Simulation summary

When BaPbCr2O5 (space group Pnma) is calculated with PET-OMat, harmonic, on a structure that the potential relaxed and DFT didn't, the ratio of the lowest phonon gap's upper edge to its lower (1 if there is no gap) by a learned potential is 1.04, the zero-point energy by a learned potential is 52.6 meV per atom and the vibrational entropy at 298 K by a learned potential is 222.3 J/(mol K).
We ran PBEsol+DMFT on the (11-20) surface of ordered Hf<sub>0.25</sub>Zr<sub>0.25</sub>Ti<sub>0.5</sub>N (space group R-3m, rhombohedral) (7.8 Å thick layer) and found that its electronic heat capacity coefficient γ is 3.088 mJ/(mol K²).
We ran r²SCAN on Pu<sub>2</sub>YNaS<sub>4</sub> (space group P2/m, monoclinic) and found that its energy above hull is 46 meV/atom, its cohesive energy is 5.06 eV/atom, its states at Fermi level is 0.33 per eV per atom, its unenhanced Sommerfeld coefficient is 6.24 mJ/(mol K²), its density is 6.76 g/cm³ and its formation energy with spin-orbit coupling is -2.086 eV/atom.
When PdRhLaGe<sub>2</sub> (space group P4/nmm, tetragonal) is calculated with r²SCAN, the energy above hull is 2 meV/atom, the cohesive energy is 5.17 eV/atom, the states at Fermi level is 0.40 per eV per atom, the unenhanced Sommerfeld coefficient is 4.75 mJ/(mol K²) and the density is 8.63 g/cm³.
When LuCo2Ge2 (space group I4/mmm) is calculated with PBEsol+DMFT, the electronic heat capacity coefficient γ is 8.840 mJ/(mol K²).
We ran r²SCAN, harmonic, at constant volume on BaS<sub>8</sub> (space group C2, monoclinic) (element: Ba) and found that its harmonic heat capacity at 298 K by r2SCAN is 200.7 J/(mol K).
When MgWO4 (space group P2/c) is calculated with r²SCAN, the vibrational entropy (50 K) is 7.2 J/(mol K), the vibrational entropy (100 K) is 24.6 J/(mol K), the vibrational entropy (200 K) is 67.2 J/(mol K), the vibrational entropy (298 K) is 105.6 J/(mol K), the vibrational entropy (600 K) is 192.0 J/(mol K) and the vibrational entropy (1000 K) is 263.4 J/(mol K). Experiment gives MgWO4 (P2/c) a standard entropy of 101.17 J/(mol K) (monoclinic, 298.15 K).
We ran r²SCAN, harmonic, at constant volume on GaInZnO<sub>4</sub> (space group R3m, rhombohedral) and found that its harmonic heat capacity at 298 K by r2SCAN is 135.8 J/(mol K).
We ran r²SCAN+U on Mn<sub>2</sub>ZnF<sub>6</sub> (space group P4<sub>2</sub>/mnm, tetragonal) and found that its vibrational entropy (50 K) is 17.1 J/(mol K), its vibrational entropy (100 K) is 63.9 J/(mol K), its vibrational entropy (200 K) is 159.3 J/(mol K), its vibrational entropy (298 K) is 233.1 J/(mol K), its vibrational entropy (600 K) is 378.9 J/(mol K) and its vibrational entropy (1000 K) is 491.4 J/(mol K).
When AlAuCu<sub>4</sub> (space group C2/m, monoclinic) is calculated with r²SCAN, the energy above hull is 13 meV/atom, the cohesive energy is 3.92 eV/atom, the states at Fermi level is 0.29 per eV per atom, the unenhanced Sommerfeld coefficient is 4.14 mJ/(mol K²), the density is 10.22 g/cm³ and the formation energy with spin-orbit coupling is -0.160 eV/atom.
When β-USrO<sub>4</sub> is calculated with r²SCAN, the vibrational entropy (50 K) is 15.0 J/(mol K), the vibrational entropy (100 K) is 46.2 J/(mol K), the vibrational entropy (200 K) is 105.0 J/(mol K), the vibrational entropy (298 K) is 150.6 J/(mol K), the vibrational entropy (600 K) is 244.2 J/(mol K) and the vibrational entropy (1000 K) is 318.0 J/(mol K). Measurements on USrO4 (α (rhombohedral), R-3m) find a standard entropy of 153.15 J/(mol K) (298.15 K, low-temperature calorimetry).
When TiCuSi (space group P-62m) is calculated with r²SCAN, the energy above hull is 25 meV/atom, the cohesive energy is 4.96 eV/atom, the states at Fermi level is 0.26 per eV per atom, the unenhanced Sommerfeld coefficient is 1.83 mJ/(mol K²) and the density is 5.65 g/cm³.
When PdBa<sub>4</sub>P (space group C2/m, monoclinic) is calculated with r²SCAN+rVV10, the energy above hull is 57 meV/atom, the cohesive energy is 3.50 eV/atom, the states at Fermi level is 0.55 per eV per atom, the unenhanced Sommerfeld coefficient is 7.80 mJ/(mol K²) and the density is 3.98 g/cm³.
We ran r²SCAN on Hf3Cu2Al7 (space group R-3m) and found that its energy above hull is 55 meV/atom, its cohesive energy is 4.74 eV/atom, its states at Fermi level is 0.39 per eV per atom, its unenhanced Sommerfeld coefficient is 10.9 mJ/(mol K²), its density is 7.34 g/cm³ and its formation energy with spin-orbit coupling is -0.400 eV/atom.
When vacancy-ordered double perovskite PdCs<sub>2</sub>I<sub>6</sub> is calculated with r²SCAN+rVV10, the isochoric heat capacity (50 K) is 153.0 J/(mol K), the isochoric heat capacity (100 K) is 198.0 J/(mol K), the isochoric heat capacity (200 K) is 216.9 J/(mol K), the isochoric heat capacity (298 K) is 220.5 J/(mol K), the isochoric heat capacity (600 K) is 223.2 J/(mol K) and the isochoric heat capacity (1000 K) is 224.1 J/(mol K).
When Zn<sub>8</sub>AuCa<sub>3</sub> (space group R3m, rhombohedral) is calculated with r²SCAN, the energy above hull is 108 meV/atom, the cohesive energy is 2.05 eV/atom, the states at Fermi level is 0.37 per eV per atom, the unenhanced Sommerfeld coefficient is 10.4 mJ/(mol K²), the density is 6.41 g/cm³ and the formation energy with spin-orbit coupling is -0.268 eV/atom.
When GeSe<sub>2</sub>O<sub>6</sub> (space group Pa-3, cubic) is calculated with r²SCAN, the volume at 300 K is 13.35 Å³/atom, the density at 300 K is 4.51 g/cm³, the static bulk modulus is 63 GPa, the bulk modulus at 0 K is 61 GPa, the bulk modulus at 300 K is 60 GPa and the heat capacity at constant pressure at 300 K is 162.9 J/(mol K). Measurements on GeSe2O6 (Pa-3) find a density of 4.64 g/cm³ (β, cubic, single crystal, X-ray density from lattice parameters).
We ran PBEsol+DMFT on V<sub>2</sub>HfN (space group P4/nmm, tetragonal) and found that its electronic heat capacity coefficient γ is 12.392 mJ/(mol K²).
We ran PBEsol+DMFT on CoAuIn3 (space group P3m1) and found that its electronic heat capacity coefficient γ is 4.765 mJ/(mol K²).
We ran a learned potential, harmonic, on a structure that the potential relaxed and DFT didn't on BaSr2Sc2O5I2 (space group I4/mmm) and found that its ratio of the lowest phonon gap's upper edge to its lower (1 if there is no gap) by a learned potential is 1.06, its zero-point energy by a learned potential is 46.8 meV per atom and its vibrational entropy at 298 K by a learned potential is 340 J/(mol K).
When Ti<sub>3</sub>CAs (space group Cmcm, orthorhombic) is calculated with a learned potential, quasi-harmonic to first order, at constant pressure, without any electrons' part, on a structure that the potential relaxed and DFT didn't, the heat capacity at constant pressure at 300 K by a learned potential is 103.0 J/(mol K).
We ran a learned potential, harmonic, at constant volume, on a structure that the potential relaxed and DFT didn't on Nb<sub>6</sub>Si (space group C2/m, monoclinic) and found that its harmonic heat capacity at 298 K by a learned potential is 160.3 J/(mol K).
We ran r²SCAN on MnNiCu2 (space group I4/mmm) and found that its energy above hull is 64 meV/atom, its cohesive energy is 4.00 eV/atom, its states at Fermi level is 0.38 per eV per atom, its unenhanced Sommerfeld coefficient is 3.56 mJ/(mol K²) and its density is 8.47 g/cm³.
We ran r²SCAN on Cr4GaGeN2 (space group P-6m2) and found that its energy above hull is 65 meV/atom, its cohesive energy is 4.19 eV/atom, its states at Fermi level is 0.53 per eV per atom, its unenhanced Sommerfeld coefficient is 9.92 mJ/(mol K²) and its density is 6.70 g/cm³.